Calculated properties

optB86b-vdW gives Fe3Si (Fm-3m) a unit cell volume (Z = 4) of 172.6 Å³ and a volume per atom of 10.79 Å³. PBEsol gives ScSr$_2$AsO$_6$ (I4/m) a unit cell volume (Z = 2) of 236.4 Å³ and a volume per atom of 11.82 Å³. r2SCAN predicts that Hf$_4$NdLa$_3$O$_{14}$ (R$\bar{3}$m) has a unit cell volume (hexagonal axes, Z = 3) of 931.3 Å³. r2SCAN gives ZnIrFe (Imm2) a unit cell volume of 80.76 Å³ and a number of atoms in the cell of 6. OFR2 gives Nb$_4$GeC$_2$Sb (P$\bar{6}$m2) a unit cell volume (8 atoms) of 119.6 Å³. PBE gives GaIr$_3$Gd$_2$ (R$\bar{3}$m) a unit cell volume (hexagonal axes) of 330.5 Å³ and a number of formula units Z of 3. PBE predicts that Al$_2$Cu$_3$Ni$_3$ (R$\bar{3}$m) has a unit cell volume (hexagonal axes, Z = 3) of 287.3 Å³. PET-OMat-S (machine-learned potential) gives Sn$_2$U (Cmmm) a unit cell volume of 304.4 Å³, a number of atoms in the cell of 12 and a volume per atom of 25.37 Å³.